Simulation summary

When C9H7N3O (#15) is calculated with r2SCAN+rVV10, the electron density-of-states effective mass is 5.3 mₑ, the CB effective density of states at 300 K is 3.1e+20 per cm³, the spacing of the two lowest CBs is 0.00 eV, the hole eff. mass is 26 mₑ, the hole DOS effective mass is 15 mₑ and the effective DOS N_v (T = 300 K) is 1.5e+21 per cm³. When PdZnCl6 (#163) is calculated with r2SCAN+rVV10, the electron density-of-states effective mass is 11 mₑ, the CB effective density of states at 300 K is 9.6e+20 per cm³, the spacing of the two lowest CBs is 0.00 eV, the hole eff. mass is 4.6 mₑ, the hole DOS effective mass is 12 mₑ and the effective DOS N_v (T = 300 K) is 1e+21 per cm³. When In2FeTeSe3 (#1) is calculated with r2SCAN+rVV10, the electron density-of-states effective mass is 2.3 mₑ, the CB effective density of states at 300 K is 8.7e+19 per cm³, the separation between the lowest conduction band and the next one of the same spin is 0.38 eV, the hole eff. mass is 4.1 mₑ, the hole DOS effective mass is 5.6 mₑ and the effective DOS N_v (T = 300 K) is 3.3e+20 per cm³. When KTlBr4 (Pnna) is calculated with r2SCAN+rVV10, the electron density-of-states effective mass is 0.44 mₑ, the CB effective density of states at 300 K is 7.4e+18 per cm³, the spacing of the two lowest CBs is 0.11 eV, the hole eff. mass is 3.5 mₑ, the hole DOS effective mass is 4.6 mₑ and the effective DOS N_v (T = 300 K) is 2.5e+20 per cm³. We ran DFT-r2SCAN on LiSrAmTeO6 (Pc) and found that its electron density-of-states effective mass is 6.2 mₑ, its CB effective density of states at 300 K is 3.9e+20 per cm³, its separation between the lowest conduction band and the next one of the same spin is 0.00 eV, its spin splitting between the conduction band edges is 1.90 eV, its hole eff. mass is 5.2 mₑ and its hole DOS effective mass is 2.9 mₑ. When GaGe4V20S40 (#82) is calculated with DFT-r2SCAN, the electron density-of-states effective mass is 1.1 mₑ, the CB effective density of states at 300 K is 3.1e+19 per cm³, the separation between the lowest conduction band and the next one of the same spin is 0.06 eV, the spin splitting between the conduction band edges is 0.06 eV, the hole eff. mass is 18 mₑ and the hole DOS effective mass is 7.7 mₑ. When In3TaO7 (P-1) is calculated with DFT-r2SCAN, the electron density-of-states effective mass is 0.30 mₑ, the CB effective density of states at 300 K is 4.1e+18 per cm³, the spacing of the two lowest CBs is 1.91 eV, the hole eff. mass is 2.6 mₑ, the hole DOS effective mass is 5.9 mₑ and the effective DOS N_v (T = 300 K) is 3.6e+20 per cm³. We ran r2SCAN+U on MnNiF6 (#148) and found that its electron density-of-states effective mass is 6.1 mₑ, its CB effective density of states at 300 K is 3.8e+20 per cm³, its separation between the lowest conduction band and the next one of the same spin is 0.30 eV, its spin splitting between the conduction band edges is 0.96 eV, its hole eff. mass is 11 mₑ and its hole DOS effective mass is 13 mₑ. When Np2TlBr6 (#12) is calculated with r2SCAN+rVV10, the electron density-of-states effective mass is 6.0 mₑ, the CB effective density of states at 300 K is 3.7e+20 per cm³, the separation between the lowest conduction band and the next one of the same spin is 0.11 eV, the spin splitting between the conduction band edges is 0.74 eV, the hole eff. mass is 2.8 mₑ and the hole DOS effective mass is 3.8 mₑ. We ran DFT-r2SCAN on Cs2CuF6 (I4/mmm) and found that its electron density-of-states effective mass is 3.7 mₑ, its CB effective density of states at 300 K is 1.8e+20 per cm³, its spin splitting between the conduction band edges is 0.54 eV, its hole eff. mass is 22 mₑ, its hole DOS effective mass is 13 mₑ and its effective DOS N_v (T = 300 K) is 1.2e+21 per cm³. We ran r2SCAN+rVV10 on SrBi2Te4 (R-3m) and found that its electron density-of-states effective mass is 0.24 mₑ, its CB effective density of states at 300 K is 3e+18 per cm³, its spacing of the two lowest CBs is 0.30 eV, its hole eff. mass is 0.67 mₑ, its hole DOS effective mass is 0.81 mₑ and its effective DOS N_v (T = 300 K) is 1.8e+19 per cm³. We ran r2SCAN+U+rVV10 on Mn3CoO8 (#166) and found that its electron density-of-states effective mass is 1.6 mₑ, its CB effective density of states at 300 K is 5.2e+19 per cm³, its separation between the lowest conduction band and the next one of the same spin is 0.62 eV, its spin splitting between the conduction band edges is 0.32 eV, its hole eff. mass is 3.8 mₑ and its hole DOS effective mass is 12 mₑ.